DFT results

Ba6BiI5 in C2/m, #12
functional: r²SCAN+rVV10
ΔE_hull: 1 meV/atom
energy of cohesion: 3.52 eV atom⁻¹
electronic density of states at the Fermi level N(EF): 0.54 per eV per atom
unenhanced Sommerfeld coefficient γ: 15.2 mJ/(mol K²)
density: 5.43 g/cm3
formation energy with SOC: -1.573 eV atom⁻¹

BaSnSi2O6 in Cmcm, #63
functional: r²SCAN
constant-volume heat capacity at 50 K: 38 J/(mol K)
constant-volume heat capacity at 100 K: 83 J/(mol K)
constant-volume heat capacity at 200 K: 141 J/(mol K)
constant-volume heat capacity at 298 K: 175 J/(mol K)
constant-volume heat capacity at 600 K: 221 J/(mol K)
constant-volume heat capacity at 1000 K: 238 J/(mol K)

K3Au3Sb2 in R-3m, #166
functional: PBEsol, harmonic
edge ratio ν_high/ν_low of the lowest-frequency vibrational band gap calculated with PBEsol (1 if no gap opens): 1
zero-point vibrational energy calculated with PBEsol: 16.6 meV/atom
harmonic lattice entropy at 298 K from PBEsol phonons: 404.8 J/(mol K)

NbPd9Sn2 in P4/mmm, #123
functional: r²SCAN
ΔE_hull: 7 meV/atom
energy of cohesion: 4.63 eV atom⁻¹
electronic density of states at the Fermi level N(EF): 0.32 per eV per atom
unenhanced Sommerfeld coefficient γ: 9.1 mJ/(mol K²)
density: 11.3 g/cm3
formation energy with SOC: -0.470 eV atom⁻¹

MoVTe4 in P-6m2, #187
functional: PBEsol+DMFT
Sommerfeld coefficient: 19.398 mJ/(mol K²)

Sr3Ag4Si4 in Immm
functional: r²SCAN
ΔE_hull: 82 meV/atom
energy of cohesion: 3.57 eV atom⁻¹
electronic density of states at the Fermi level N(EF): 0.41 per eV per atom
unenhanced Sommerfeld coefficient γ: 10.6 mJ/(mol K²)
density: 5.34 g/cm3

BaY2S4 in Pnma, #62
functional: r²SCAN+rVV10
constant-volume heat capacity at 50 K: 44.1 J/(mol K)
constant-volume heat capacity at 100 K: 102.2 J/(mol K)
constant-volume heat capacity at 200 K: 149.1 J/(mol K)
constant-volume heat capacity at 298 K: 162.4 J/(mol K)
constant-volume heat capacity at 600 K: 171.5 J/(mol K)
constant-volume heat capacity at 1000 K: 173.6 J/(mol K)

ZrTa4Mo5 in P4/mmm, #123
functional: r²SCAN
ΔE_hull: 52 meV/atom
energy of cohesion: 6.69 eV atom⁻¹
electronic density of states at the Fermi level N(EF): 0.84 per eV per atom
unenhanced Sommerfeld coefficient γ: 19.9 mJ/(mol K²)
density: 12.65 g/cm3
formation energy with SOC: -0.134 eV atom⁻¹

FeIr2 in I41/amd
functional: r²SCAN
ΔE_hull: 49 meV/atom
energy of cohesion: 6.40 eV atom⁻¹
electronic density of states at the Fermi level N(EF): 0.74 per eV per atom
unenhanced Sommerfeld coefficient γ: 5.19 mJ/(mol K²)
density: 17.84 g/cm3
formation energy with SOC: -0.097 eV atom⁻¹

Sr2Pd3Pt in R-3m, #166
functional: r²SCAN
ΔE_hull: 0.0 meV/atom
energy of cohesion: 4.33 eV atom⁻¹
electronic density of states at the Fermi level N(EF): 0.48 per eV per atom
unenhanced Sommerfeld coefficient γ: 6.78 mJ/(mol K²)
density: 9.49 g/cm3
formation energy with SOC: -0.724 eV atom⁻¹

MnCo4Al5 in P4/mmm, #123
functional: r²SCAN
S_vib at 50 K: 5 J/(mol K)
S_vib at 100 K: 38 J/(mol K)
S_vib at 200 K: 132 J/(mol K)
S_vib at 298 K: 211 J/(mol K)
S_vib at 600 K: 372 J/(mol K)
S_vib at 1000 K: 496 J/(mol K)

tin indium oxide glass (Sn0.58In0.42O1.79)
functional: r²SCAN+rVV10
remark: a learned potential made the glass
vibrational contribution to the entropy at 300 K: 2.50 k_B per atom
ZPE: 65.4 meV/atom

Ba4Pt2Br in R-3m, #166
functional: r²SCAN+rVV10, harmonic
maximum phonon frequency (r2SCAN): 118 cm⁻¹
DFT (r2SCAN) vibrational entropy at T = 298 K: 366.8 J/(mol K)
largest imaginary phonon frequency from dispersion-corrected r2SCAN (given as negative, 0 if none): 0 cm⁻¹

YBi2SbO8 in Cmmm, #65
functional: r²SCAN
ΔE_hull: 103 meV/atom
energy of cohesion: 4.59 eV atom⁻¹
electronic density of states at the Fermi level N(EF): 0.16 per eV per atom
unenhanced Sommerfeld coefficient γ: 4.4 mJ/(mol K²)
density: 7.34 g/cm3
formation energy with SOC: -1.674 eV atom⁻¹

AuGeSiP3 in Cm
functional: r²SCAN
ΔE_hull: 61 meV/atom
energy of cohesion: 3.80 eV atom⁻¹
electronic density of states at the Fermi level N(EF): 0.10 per eV per atom
unenhanced Sommerfeld coefficient γ: 1.44 mJ/(mol K²)
density: 5.45 g/cm3
formation energy with SOC: -0.117 eV atom⁻¹

VTiNbS6 in Cm, -2.25% uniaxial strain along [010], other dimensions held
functional: PBEsol+DMFT
Sommerfeld coefficient: 23.265 mJ/(mol K²)

Ge–Sb–Te–Se glass (32 at.% Ge, 26 at.% Sb, 28 at.% Te and 14 at.% Se)
functional: r²SCAN+rVV10
remark: a learned potential made the glass
vibrational contribution to the entropy at 300 K: 5.40 k_B per atom
ZPE: 21.7 meV/atom

Y2Ni4Ga3Sn in P-4m2, #115
functional: r²SCAN
ΔE_hull: 39 meV/atom
energy of cohesion: 4.43 eV atom⁻¹
electronic density of states at the Fermi level N(EF): 0.60 per eV per atom
unenhanced Sommerfeld coefficient γ: 14.0 mJ/(mol K²)
density: 7.35 g/cm3
formation energy with SOC: -0.566 eV atom⁻¹

Nb2ZnC in P6_3/mmc, #194, +1% biaxial strain parallel to (10-10)
functional: PBEsol+DMFT
Sommerfeld coefficient: 2.772 mJ/(mol K²)

Sr3ZnO in Pm-3m, #221
functional: r²SCAN+rVV10
ΔE_hull: 70 meV/atom
energy of cohesion: 3.29 eV atom⁻¹
electronic density of states at the Fermi level N(EF): 0.75 per eV per atom
unenhanced Sommerfeld coefficient γ: 8.85 mJ/(mol K²)
density: 4.23 g/cm3

TaNb2W3 in P4/mmm, #123
functional: PBEsol+DMFT
Sommerfeld coefficient: 9.420 mJ/(mol K²)

TiPt2 in Cmcm, #63
functional: r²SCAN
ΔE_hull: 60 meV/atom
energy of cohesion: 6.28 eV atom⁻¹
electronic density of states at the Fermi level N(EF): 0.82 per eV per atom
unenhanced Sommerfeld coefficient γ: 5.79 mJ/(mol K²)
density: 15.72 g/cm3
formation energy with SOC: -0.905 eV atom⁻¹

Na3Tl3CaI8 in R-3m, #166
functional: r²SCAN+rVV10
constant-volume heat capacity at 50 K: 252 J/(mol K)
constant-volume heat capacity at 100 K: 330 J/(mol K)
constant-volume heat capacity at 200 K: 362 J/(mol K)
constant-volume heat capacity at 298 K: 369 J/(mol K)
constant-volume heat capacity at 600 K: 372 J/(mol K)
constant-volume heat capacity at 1000 K: 374 J/(mol K)

Ba2PdCuZn6 in Fm-3m, #225
functional: r²SCAN
ΔE_hull: 102 meV/atom
energy of cohesion: 2.31 eV atom⁻¹
electronic density of states at the Fermi level N(EF): 0.56 per eV per atom
unenhanced Sommerfeld coefficient γ: 13.1 mJ/(mol K²)
density: 6.17 g/cm3

NaPd4As3 in Imm2, #44
functional: r²SCAN
ΔE_hull: 36 meV/atom
energy of cohesion: 3.68 eV atom⁻¹
electronic density of states at the Fermi level N(EF): 0.44 per eV per atom
unenhanced Sommerfeld coefficient γ: 8.32 mJ/(mol K²)
density: 7.88 g/cm3

Zr3Ru2IrGa3 in P-62m, #189
functional: r²SCAN
ΔE_hull: 64 meV/atom
energy of cohesion: 5.76 eV atom⁻¹
electronic density of states at the Fermi level N(EF): 0.62 per eV per atom
unenhanced Sommerfeld coefficient γ: 13.23 mJ/(mol K²)
density: 9.55 g/cm3
formation energy with SOC: -0.723 eV atom⁻¹

SnGe in F-43m
functional: r²SCAN
S_vib at 50 K: 11.2 J/(mol K)
S_vib at 100 K: 28.8 J/(mol K)
S_vib at 200 K: 56.2 J/(mol K)
S_vib at 298 K: 74.6 J/(mol K)
S_vib at 600 K: 108.4 J/(mol K)
S_vib at 1000 K: 133.8 J/(mol K)

Y3ScAl8 in R3m
functional: r²SCAN
ΔE_hull: 7 meV/atom
energy of cohesion: 4.32 eV atom⁻¹
electronic density of states at the Fermi level N(EF): 0.57 per eV per atom
unenhanced Sommerfeld coefficient γ: 16.1 mJ/(mol K²)
density: 3.71 g/cm3

CrIr8 in I4/mmm, #139
functional: PBEsol+DMFT
Sommerfeld coefficient: 20.115 mJ/(mol K²)

CaNi4SiP2 in P4/mmm, #123
functional: PBEsol+DMFT
Sommerfeld coefficient: 11.544 mJ/(mol K²)

Zn5TeSe4 in R3m, #160
functional: r²SCAN
constant-volume heat capacity at 50 K: 87 J/(mol K)
constant-volume heat capacity at 100 K: 171 J/(mol K)
constant-volume heat capacity at 200 K: 224 J/(mol K)
constant-volume heat capacity at 298 K: 238 J/(mol K)
constant-volume heat capacity at 600 K: 246 J/(mol K)
constant-volume heat capacity at 1000 K: 248 J/(mol K)

Ir2Ge3 in R-3c
functional: r²SCAN
ΔE_hull: 79 meV/atom
energy of cohesion: 5.42 eV atom⁻¹
electronic density of states at the Fermi level N(EF): 0.61 per eV per atom
unenhanced Sommerfeld coefficient γ: 7.20 mJ/(mol K²)
density: 11.11 g/cm3
formation energy with SOC: -0.230 eV atom⁻¹